Computed values

AgMnScCl6 [P-31c, #163] by r²SCAN with spin–orbit coupling -> magnetic anisotropy constant -0.033 MJ/m³, magnetic anisotropy energy -0.045 meV per magnetic atom
C22H32MnN12O10 [P-1, #2] by r²SCAN with spin–orbit coupling -> magnetic anisotropy constant 0.0022 MJ/m³, magnetic anisotropy energy 0.0091 meV per magnetic atom, spin magnetisation 0.09 T
MgCrB4 [Immm, #71] by r²SCAN with spin–orbit coupling -> magnetic anisotropy constant 0.23 MJ/m³, magnetic anisotropy energy 0.072 meV per magnetic atom
CuMnIn2Te4 [I-42m] by r²SCAN with spin–orbit coupling -> magnetic anisotropy constant -0.045 MJ/m³, magnetic anisotropy energy -0.072 meV per magnetic atom, spin magnetisation 0.19 T
Mg4VRh5 [P4/mmm, #123] by r²SCAN with spin–orbit coupling -> magnetic anisotropy constant 0.068 MJ/m³, magnetic anisotropy energy 0.061 meV per magnetic atom
Sc3WFe8 [R3m, #160] by r²SCAN with spin–orbit coupling -> magnetic anisotropy constant 1.97 MJ/m³, magnetic anisotropy energy 0.26 meV per magnetic atom, magnetic anisotropy field 4.8 T, magnetic hardness parameter 1.54, bound on the energy product 208 kJ/m³, spin magnetisation 1.02 T
FePt4Ag [P4/mmm, #123] by r²SCAN with spin–orbit coupling -> magnetic anisotropy constant 3.24 MJ/m³, magnetic anisotropy energy 1.8 meV per magnetic atom, magnetic anisotropy field 16 T, magnetic hardness parameter 3.89, bound on the energy product 53 kJ/m³, spin magnetisation 0.52 T
CdCr2SeS3 [Imm2, #44] by r²SCAN with spin–orbit coupling -> magnetic anisotropy constant 0.0074 MJ/m³, magnetic anisotropy energy 0.0033 meV per magnetic atom, spin magnetisation 0.50 T
NbMnSn4 [P6222, #180] by r²SCAN with spin–orbit coupling -> magnetic anisotropy constant 0.95 MJ/m³, magnetic anisotropy energy 0.78 meV per magnetic atom, magnetic anisotropy field 7.9 T, magnetic hardness parameter 3.60, bound on the energy product 18 kJ/m³, spin magnetisation 0.30 T
Mo13Mn3 [Amm2, #38] by r²SCAN with spin–orbit coupling -> magnetic anisotropy constant 0.70 MJ/m³, magnetic anisotropy energy 0.36 meV per magnetic atom, spin magnetisation 0.09 T
Ti3Fe8In [R3m] by r²SCAN with spin–orbit coupling -> magnetic anisotropy constant -0.12 MJ/m³, magnetic anisotropy energy -0.014 meV per magnetic atom, spin magnetisation 1.06 T
TaMnRu2 [P4/mmm, #123] by r²SCAN with spin–orbit coupling -> magnetic anisotropy constant -2.52 MJ/m³, magnetic anisotropy energy -0.92 meV per magnetic atom, spin magnetisation 0.79 T